DFT results

In on the Sn site in orthorhombic Al<sub>4</sub>SnO<sub>7</sub> (No. 31) (in the growth that favours it most) was studied in r2SCAN with HSE06 band edges, where its defect formation energy of the +1 charge state for E<sub>F</sub> at the valence band edge equals 0.12 eV, its defect formation energy of the 0 charge state for E<sub>F</sub> at the valence band edge equals 1.14 eV and its defect formation energy of the -1 charge state for E<sub>F</sub> at the valence band edge equals 3.51 eV. Within r2SCAN+rVV10 with HSE06 band edges, interstitial Pd in Rb2Pd3Se4 (Fddd) (in the growth that favours it most) (remark: further charges may be stable) is found to have a defect formation energy of the +1 charge state for E<sub>F</sub> at the valence band edge of 0.61 eV and a defect formation energy of the 0 charge state for E<sub>F</sub> at the valence band edge of 0.79 eV. An Al-on-S antisite in olivine-type magnesium thioaluminate (site 4c at 0.07 0.25 0.77, in the growth that favours it most) was studied in r2SCAN with HSE06 band edges (remark: further charges may be stable), where its defect formation energy of the -3 charge state for E<sub>F</sub> at the valence band edge equals 14.61 eV. Within r2SCAN with HSE06 band edges, H in an interstitial position in hexagonal Mg<sub>2</sub>Ti<sub>3</sub>O<sub>8</sub> (No. 186) (in the growth that favours it most) (remark: further charges may be stable) is found to have a defect formation energy of the +1 charge state for E<sub>F</sub> at the valence band edge of -2.98 eV, a defect formation energy of the 0 charge state for E<sub>F</sub> at the valence band edge of 0.73 eV and a defect formation energy of the -1 charge state for E<sub>F</sub> at the valence band edge of 5.84 eV.